formula  symmetry  system  theory  remark  result
triclinic Mo2Sr5N7  P-1  hole carriers  HSE06 with spin–orbit coupling  The holes are so heavy that they may hop rather than move in bands, which the calculation assumes  highest power factor over relaxation time (300 K) 3.0 ×10¹⁰ W/(m K² s); highest power factor over relaxation time (600 K) 2.1 ×10¹⁰ W/(m K² s); highest power factor over relaxation time (900 K) 1.5 ×10¹⁰ W/(m K² s)
triclinic Sn2Hg3Ag4Se9  P1  hole carriers  HSE06 with spin–orbit coupling  -  highest power factor over relaxation time (with a coefficient of at least 100 microvolt per K, 300 K) 5.2 ×10¹⁰ W/(m K² s)